Q: What does DFT (r2SCAN) give for Pt5SbSe3 in Pc?
A: The volume of the conventional unit cell (18 atoms) is 350.1 Å³ and the volume per atom is 19.45 Å³.